DFT results

When Cu2PtS4 in Imma, no. 74 is calculated with r2SCAN meta-GGA, the per-atom electron population of the occupied Cu(3d) states is 9.5, the copper 3d band centre (filled states only, Fermi level at zero) is -2.78 eV, the per-atom electron population of the occupied Pt(5d) states is 8.2, the platinum 5d band centre (filled states only, Fermi level at zero) is -4.43 eV, the per-atom electron population of the occupied S(3p) states is 4.6 and the sulfur 3p band centre (filled states only, Fermi level at zero) is -3.78 eV.
When Nd3Cu4Ge4 in Immm, no. 71 is calculated with r2SCAN meta-GGA, the per-atom electron population of the occupied Nd(5d) states is 2.3, the neodymium 5d band centre (filled states only, Fermi level at zero) is -2.48 eV, the per-atom electron population of the occupied Cu(3d) states is 9.7, the copper 3d band centre (filled states only, Fermi level at zero) is -3.02 eV, the per-atom electron population of the occupied Ge(4s) states is 1.4 and the germanium 4s band centre (filled states only, Fermi level at zero) is -8.61 eV.
When BaAu9Sb2 in R-3m is calculated with r2SCAN meta-GGA, the per-atom electron population of the occupied Ba(5p) states is 6.0, the barium 5p band centre (filled states only, Fermi level at zero) is -13.92 eV, the per-atom electron population of the occupied Au(5d) states is 9.7, the gold 5d band centre (filled states only, Fermi level at zero) is -4.44 eV, the per-atom electron population of the occupied Sb(5s) states is 1.9 and the antimony 5s band centre (filled states only, Fermi level at zero) is -9.17 eV.
We ran r2SCAN+U+rVV10 on CuCdCl4·4H2O in P-1, no. 2 and found that its per-atom electron population of the occupied H(1s) states is 0.4, its centre of gravity of the occupied H 1s states with respect to the top of the valence band is -7.18 eV, its per-atom electron population of the occupied Cl(3p) states is 5.6 and its centre of gravity of the occupied Cl 3p states with respect to the top of the valence band is -1.44 eV.
When Y5AlGe2 in I4/mcm, no. 140 is calculated with r2SCAN meta-GGA, the per-atom electron population of the occupied Ge(4p) states is 3.1 and the germanium 4p band centre (filled states only, Fermi level at zero) is -2.33 eV.
When K2MnVF6 in Fm-3m, no. 225 is calculated with r2SCAN+U, the per-atom electron population of the occupied K(3p) states is 6.0, the centre of gravity of the occupied K 3p states with respect to the top of the valence band is -14.66 eV, the per-atom electron population of the occupied Mn(3d) states is 5.2, the centre of gravity of the occupied Mn 3d states with respect to the top of the valence band is -3.72 eV, the per-atom electron population of the occupied V(3d) states is 3.4 and the centre of gravity of the occupied V 3d states with respect to the top of the valence band is -0.83 eV.
When C6H18Cl2N2O2Zn in P21, no. 4 is calculated with r2SCAN+rVV10, the per-atom electron population of the occupied N(2p) states is 2.1, the centre of gravity of the occupied N 2p states with respect to the top of the valence band is -6.22 eV, the per-atom electron population of the occupied H(1s) states is 0.7, the centre of gravity of the occupied H 1s states with respect to the top of the valence band is -5.04 eV, the per-atom electron population of the occupied Zn(3d) states is 10 and the centre of gravity of the occupied Zn 3d states with respect to the top of the valence band is -4.42 eV.
We ran r2SCAN meta-GGA on Ca3Pd4Sn4 in Immm, no. 71 and found that its per-atom electron population of the occupied Pd(4d) states is 9.4, its palladium 4d band centre (filled states only, Fermi level at zero) is -3.09 eV, its per-atom electron population of the occupied Sn(5s) states is 1.5, its tin 5s band centre (filled states only, Fermi level at zero) is -7.61 eV, its per-atom electron population of the occupied Sn(5p) states is 3.2 and its tin 5p band centre (filled states only, Fermi level at zero) is -2.61 eV.
When Zr5Ru4Au in P4/mmm, no. 123 is calculated with r2SCAN meta-GGA, the per-atom electron population of the occupied Zr(4d) states is 2.9, the zirconium 4d band centre (filled states only, Fermi level at zero) is -2.78 eV, the per-atom electron population of the occupied Ru(4d) states is 7.4, the ruthenium 4d band centre (filled states only, Fermi level at zero) is -2.76 eV, the per-atom electron population of the occupied Au(5d) states is 9.5 and the gold 5d band centre (filled states only, Fermi level at zero) is -5.26 eV.
We ran r2SCAN+U+rVV10 on V3TeCl7 in P3m1 and found that its per-atom electron population of the occupied V(3d) states is 3.5, its centre of gravity of the occupied V 3d states with respect to the top of the valence band is -1.98 eV, its per-atom electron population of the occupied Te(5s) states is 1.9, its centre of gravity of the occupied Te 5s states with respect to the top of the valence band is -10.00 eV, its per-atom electron population of the occupied Te(5p) states is 4.3 and its centre of gravity of the occupied Te 5p states with respect to the top of the valence band is -1.24 eV.
We ran r2SCAN meta-GGA on CrRhAl5 in P4/mmm, no. 123 and found that its per-atom electron population of the occupied Cr(3d) states is 5.2, its chromium 3d band centre (filled states only, Fermi level at zero) is -2.11 eV, its per-atom electron population of the occupied Rh(4d) states is 8.6, its rhodium 4d band centre (filled states only, Fermi level at zero) is -3.56 eV, its per-atom electron population of the occupied Al(3p) states is 2.1 and its aluminum 3p band centre (filled states only, Fermi level at zero) is -3.98 eV.
We ran r2SCAN meta-GGA on α-quartz SiO2 in P3221 and found that its per-atom electron population of the occupied Si(3p) states is 0.9, its centre of gravity of the occupied Si 3p states with respect to the top of the valence band is -4.52 eV, its per-atom electron population of the occupied O(2p) states is 5.2 and its centre of gravity of the occupied O 2p states with respect to the top of the valence band is -2.65 eV.
When RbBaUBr6 in P-31c, no. 163 is calculated with r2SCAN+U, the per-atom electron population of the occupied Rb(4p) states is 6.0, the centre of gravity of the occupied Rb 4p states with respect to the top of the valence band is -11.37 eV, the per-atom electron population of the occupied Ba(5p) states is 6.0, the centre of gravity of the occupied Ba 5p states with respect to the top of the valence band is -13.42 eV, the per-atom electron population of the occupied U(6d) states is 1.7 and the per-atom electron population of the occupied U(5f) states is 3.2.
When Rb2UNp2S6 in C2/m, no. 12 is calculated with r2SCAN+rVV10, the per-atom electron population of the occupied Np(5f) states is 4.2, the centre of gravity of the occupied Np 5f states with respect to the top of the valence band is -0.49 eV, the per-atom electron population of the occupied S(3p) states is 4.7 and the centre of gravity of the occupied S 3p states with respect to the top of the valence band is -3.03 eV.
When EuGdH4 in P4/mmm is calculated with r2SCAN meta-GGA, the per-atom electron population of the occupied Gd(4f) states is 7.0, the gadolinium 4f band centre (filled states only, Fermi level at zero) is -5.74 eV, the per-atom electron population of the occupied H(1s) states is 1.1 and the hydrogen 1s band centre (filled states only, Fermi level at zero) is -4.45 eV.
We ran r2SCAN meta-GGA on La2Cu7In3 in P2/m and found that its per-atom electron population of the occupied In(5s) states is 1.2, its indium 5s band centre (filled states only, Fermi level at zero) is -5.94 eV, its per-atom electron population of the occupied In(5p) states is 2.5 and its indium 5p band centre (filled states only, Fermi level at zero) is -2.79 eV.